monoclinic MnWP (space group P2_1/m) by DFT (r2SCAN) → closest Mn–P contact distance 2.27 Å, closest W–P contact distance 2.43 Å
TaON (space group C2/m) by r2SCAN shifted to the HSE06 gap → direct optical absorption onset E_onset at 1 μm⁻¹ 3.66 eV, calculated onset–gap separation (E_onset − E_gap) 0.25 eV, direct optical absorption onset E_onset at 10 μm⁻¹ 3.71 eV, coefficient of direct absorption for 589 nm light 0.00 per μm, ideal PCE at 0.5 μm absorber thickness (direct transitions only) 0.6 %
hausmannite (Mn3O4) by r2SCAN+U → formation energy relative to the convex hull 0.0 meV per atom, crystallographic density Dx 4.80 g/cc [lab value: density = 4.84 g/cm³ (hausmannite, given as specific gravity)]
hexagonal Al2InAu3Pd3 (space group P-62m) by DFT (r2SCAN) → reflectance at a wavelength of 450 nm 52 %, reflectance at a wavelength of 550 nm 60 %, reflectance at a wavelength of 633 nm 65 %, reflectance at a wavelength of 650 nm 66 %